Computed values

Task: estimate the r2SCAN result for CoNiPt6 [P4/mmm].
Answer: Co 3d projected DOS at the Fermi level (states/eV per Co atom) 0.66, Ni 3d projected DOS at the Fermi level (states/eV per Ni atom) 2.16 and Pt 5d projected DOS at the Fermi level (states/eV per Pt atom) 0.96

Task: estimate the PBEsol result for RbCsH₄N₂ [Pm, No. 6] (-3% (001) biaxial strain).
Answer: lowest q = 0 optical phonon frequency ν_opt (minus sign if imaginary) 44.63 cm-1, orientationally averaged electronic relative permittivity εr,∞ 3.030 and n_avg (long-wavelength limit, mean over directions) 1.741